{"compound": "CrB-type BTa", "lab value": "band gap 0 eV (a metal, no gap)", "method": "revPBE", "computed band gap [eV]": 0.00}
{"compound": "hexagonal Na3Sb", "space_group": "P6_3/mmc", "method": "DFT-PBEsol", "lowest optical phonon at the zone centre (negative if imaginary) [cm⁻¹]": 46.51}
{"compound": "MgTe3Th", "space_group": "Cmcm", "method": "r2SCAN+rVV10", "density [g/cm³]": 7.00, "energy above competing phases [meV/atom]": -15, "cohesive energy [eV/atom]": 4.42}
{"compound": "α-Li3N", "lab value": "band gap 2.2 eV (300 K)", "method": "HSE06@PBE", "computed band gap [eV]": 2.08}
{"compound": "GaInN3Sc", "space_group": "P3m1", "method": "DFT-PBEsol", "elastic constant C33 [GPa]": 398.3, "elastic constant C44 [GPa]": 94.88, "Poisson's ratio (Hill average)": 0.278, "longitudinal speed of sound in a polycrystal [km/s]": 7.119, "transverse speed of sound in a polycrystal [km/s]": 3.947, "elastic Debye temperature [K]": 588.3}
{"compound": "Hg8MnPd", "space_group": "Pm", "method": "DFT-r2SCAN", "density [g/cm³]": 12.35, "cohesive energy [eV/atom]": 1.19, "states at Fermi level [per eV per atom]": 0.29}
{"compound": "F2I2Pb2Xe", "space_group": "I4/mmm", "method": "DFT-HSE06", "computed band gap [eV]": 3.09}
{"compound": "BiCsF6", "space_group": "R-3", "method": "PBE0", "computed least direct gap [eV]": 6.79, "density [g/cm³]": 3.06, "energy above competing phases [meV/atom]": -136}
{"compound": "URe2B2C", "space_group": "Immm", "method": "DFT-r2SCAN", "net magnetic moment [μB per atom]": 0.00}
{"compound": "CdZnTe2", "space_group": "R3m", "method": "DFT (LDA)", "lowest optical phonon at the zone centre (negative if imaginary) [cm⁻¹]": 33.90}
{"compound": "GeSi", "space_group": "R-3m", "system": "point defect P_Ge, -1% biaxial strain in the (0001) plane (cubic {111}), 1 in 14 substituted", "method": "DFT-PBE", "remark": "doubtful: it includes the strain energy of another functional's geometry", "substitution energy [eV]": 0.23}
{"compound": "Sr2SnB6S12", "space_group": "Cc", "method": "DFT-HSE06", "computed least direct gap [eV]": 3.04, "computed band gap with spin-orbit coupling [eV]": 3.00}
{"compound": "α-Co2Si", "system": "double counting: fixed, kelvin: 600", "method": "PBEsol+DMFT at 600 K with a fixed double counting", "magnetic ions' share of the states at the poorer edge of the gap by DMFT, taken as 0 if there is no gap or a wide band sets it [%]": 0.0}
{"compound": "LiMnBO3", "space_group": "P-1", "system": "double counting: following, kelvin: 600", "method": "PBEsol+DMFT at 600 K, paramagnetic", "gap of the paramagnet by DMFT [eV]": 5.0, "paramagnet's largest lasting local moment along one axis by DMFT [μB]": 4.9, "largest instantaneous local moment along one axis by DMFT [μB]": 4.87}
{"compound": "C2MoTa", "space_group": "P-3m1", "system": "with the lattice vectors of MoVC2", "method": "DFT-PBEsol", "resistivity at 300 K [μΩ cm]": 23.2}
{"compound": "Br6CdK2Mg", "space_group": "Pmn2_1", "method": "DFT-r2SCAN", "density [g/cm³]": 3.90, "energy above competing phases [meV/atom]": 2, "cohesive energy [eV/atom]": 2.89}
{"compound": "CdCuGaS3", "space_group": "Cm", "method": "DFT-r2SCAN", "computed band gap [eV]": 0.54}
{"compound": "MgPbSeTe(11-20) surface", "space_group": "R3m", "system": "6.4 Å thick film", "method": "DFT-r2SCAN", "computed smallest direct gap [eV]": 1.029}
{"compound": "KCu2S2", "space_group": "Pnnm", "method": "rev-vdW-DF2", "highest vibration at Γ, without the longitudinal shift [cm⁻¹]": 352}
{"compound": "Sn3SrTl2", "space_group": "Cmmm", "method": "DFT-r2SCAN", "density [g/cm³]": 7.97, "energy above competing phases [meV/atom]": 137, "cohesive energy [eV/atom]": 2.79, "states at Fermi level [per eV per atom]": 0.53}
{"compound": "half-Heusler NiSbSc", "method": "PET-OMat-S (machine-learned potential)", "formation energy [eV per atom]": -0.88}
{"compound": "CuH2Na", "space_group": "I-42d", "method": "DFT-HSE06", "computed least direct gap [eV]": 3.90}
{"compound": "Al2GaIn2N6Sc", "space_group": "Cm", "method": "DFT-PBEsol", "volume [Å³ per atom]": 12.9}
{"compound": "LiS3Ta", "space_group": "R3c", "method": "DFT-r2SCAN", "net magnetic moment [μB per atom]": 0.00}
{"compound": "BeP2Si", "space_group": "P-4m2", "method": "DFT-r2SCAN", "density [g/cm³]": 2.47, "energy above competing phases [meV/atom]": 8}
{"compound": "MgSiSr2", "space_group": "P4/nmm", "method": "DFT-r2SCAN", "computed band gap [eV]": 0.00}
{"compound": "n = 2 Ruddlesden–Popper O7Sr3Ti2", "method": "DFT-PBEsol", "hole mass (harmonic mean over directions) [m_e]": 1.370}
{"compound": "Ni6SiO8", "space_group": "Fm-3m", "system": "double counting: following, kelvin: 600", "method": "PBEsol+DMFT at 600 K", "magnetic ions' share of the states at the poorer edge of the gap by DMFT, taken as 0 if there is no gap or a wide band sets it [%]": 0.0}
{"compound": "Cs5LiS3", "space_group": "P-62m", "system": "at 2 GPa", "method": "HSE06@PBE", "computed band gap [eV]": 2.33}
{"compound": "FeMn2NiO6", "space_group": "P1", "method": "DFT-HSE06", "band gap by HSE06 [eV]": 1.60}
{"compound": "Ag2AlCu", "space_group": "I-4m2", "method": "DFT-PBEsol", "lowest optical phonon at the zone centre (negative if imaginary) [cm⁻¹]": 106.0}
{"compound": "B2BaO6Zr", "space_group": "C2/c", "method": "DFT-HSE06", "computed least direct gap [eV]": 5.30}